Computed values

Formula  Space group  Functional  Result
SbSF  Pnma, no. 62  r²SCAN+rVV10 shifted to the HSE06 gap  index of refraction for a-polarized light (589 nm) 2.84; nb(589 nm) 2.88; real part of the refractive index for E ∥ c at 589 nm 3.06
InAl2P3  Cc  DFT-r2SCAN  bulk modulus divided by modulus of rigidity 1.83; longitudinal elastic wave velocity (vl) 6.61 km s⁻¹; transverse acoustic velocity 3.72 km s⁻¹; average sound velocity 4.13 km s⁻¹; Debye temperature 439 K; glass limit of κ_lat 0.99 W/(m K)
Ni3Ge2  P-6m2, no. 187  DFT-r2SCAN  ρ 8.37 g/cm^3; E_hull (compound itself excluded from the hull) 48 meV/atom; E_coh 4.57 eV/atom; total DOS at the Fermi energy 0.43 per eV per atom
AuAsTe4  C2/m, no. 12  DFT-HSE06  computed band gap Eg 0.00 eV